Calculations on triclinic dipotassium tetraborate [P-1] with LAK yield a conventional cell volume of 617.2 Å³ and a number of atoms in the cell of 52.
With Stillinger-Weber (force field), we obtain for CdZn2S2Se [Cmc21] a unit cell volume of 538.9 Å³, a number of atoms in the cell of 24 and a volume per atom of 22.45 Å³.
Calculations on monoclinic cesium tetrafluoroantimonate [P21] with r²SCAN yield a unit cell volume of 264.0 Å³ and a number of formula units Z of 2.
Calculations on monoclinic gadolinium nickel oxide (GdNi3O6) [C2/m] with r2SCAN+U yield a unit cell volume (Z = 2) of 231.8 Å³.
Calculations on Ba8Ca4Ru4Sb13 [P-1] with r²SCAN yield a cell volume (58 atoms) of 1900 Å³.
Calculations on rock-salt TiN [Fm-3m] with r²SCAN yield a unit cell volume (Z = 4) of 76.21 Å³ and a volume per atom of 9.526 Å³.
Calculations on monoclinic lithium platinum oxide (Li4PtO4) [C2/m] with r²SCAN yield a conventional cell volume of 179.5 Å³, a number of formula units Z of 2 and a volume per atom of 9.970 Å³.
Calculations on orthorhombic RbLaSiO4 [P212121] with r²SCAN yield a conventional cell volume (Z = 4) of 406.0 Å³ and a volume per atom of 14.50 Å³.
With LDA, we obtain for trigonal Sc-Cu-In compound Sc2CuIn3 [P3m1] a unit cell volume of 120.7 Å³ and a number of atoms in the cell of 6.
With SevenNet-l3i5 (machine-learned potential), we obtain for orthorhombic rubidium sodium manganese fluoride (RbNaMnF5) [Pmmm] a cell volume V (8 atoms) of 143.4 Å³.
Calculations on orthorhombic Ba3Ge2Si2 [Immm] with r²SCAN yield a volume of the unit cell of 410.9 Å³ and a number of formula units Z of 2.
Calculations on trigonal manganese iron cobalt germanide (MnFe2CoGe2) [P3m1] with GGA-PBEsol yield a conventional cell volume of 67.85 Å³ and a number of formula units Z of 1.
Calculations on tetragonal calcium titanium trioxide [P4mm] with SCAN yield a unit-cell volume (Z = 1) of 58.26 Å³.
Calculations on CaMgPd2Ga2 [P-3m1] with r²SCAN yield a unit cell volume of 114.4 Å³, a number of formula units Z of 1 and a volume per atom of 19.06 Å³.
With PBEsol+D3, we obtain for hexagonal calcium copper arsenide (CaCuAs) [P63/mmc] a unit-cell volume of 112.2 Å³ and a number of atoms in the cell of 6.
Calculations on monoclinic sodium tantalum oxide (NaTa3O8) [P21/m] with r²SCAN yield a unit cell volume of 372.5 Å³ and a number of atoms in the cell of 24.
Calculations on hexagonal Hf-Al compound Hf5Al3 [P63/mcm] with r²SCAN yield a unit cell volume of 321.9 Å³, a number of atoms in the cell of 16 and a volume per atom of 20.12 Å³.
Calculations on KCdAs3O6 [R3] with r²SCAN yield a conventional cell volume (hexagonal axes, 33 atoms) of 605.6 Å³.
With PET-MAD-S 1.6 (machine-learned potential), we obtain for rhombohedral In5PAs4 [R3m] a volume of the unit cell (hexagonal axes) of 835.7 Å³ and a number of formula units Z of 3.
With HSE, we obtain for monoclinic Ca-Ir-Rh-Ga compound Ca2IrRhGa [C2] a unit cell volume (Z = 2) of 204.2 Å³.
Calculations on Rh2O3(II)-type Fe2O3 [Pbcn] with MACE-MPA-0 (machine-learned potential) yield a volume of the unit cell (20 atoms) of 210.3 Å³.
With r²SCAN, we obtain for tetragonal ZrSiPo [P4/nmm] a volume of the unit cell of 148.8 Å³ and a number of atoms in the cell of 6.
With r2SCAN+rVV10, we obtain for triclinic C18H4Cl4N4S4 [P-1] a unit cell volume of 452.5 Å³, a number of atoms in the cell of 34 and a volume per atom of 13.31 Å³.
Calculations on orthorhombic Sc-Hf-Nb-Ir compound Sc3Hf2NbIr6 [Cmmm] with r2SCAN+SOC yield a unit cell volume (24 atoms) of 403.1 Å³ and a volume per atom of 16.80 Å³.